Calculated properties

Q: What does r²SCAN+U give for monoclinic Ca₂CoNb₂O₈ in C2/c?
A: The total magnetic moment is 3.00 μB per formula unit.

Task: estimate the vdW-DF-cx result for CeB4 in P4/mbm.
Answer: total magnetic moment 0.00 μB per formula unit

Task: estimate the r2SCAN result for tetragonal La₂BiThO₄ in P4/mmm.
Answer: total magnetic moment 0.00 μB per formula unit

Q: What does r²SCAN+rVV10 give for orthorhombic Cs₃Mg₂ZnBi₃ in Cmme?
A: The total magnetic moment is 0.00 μB per formula unit.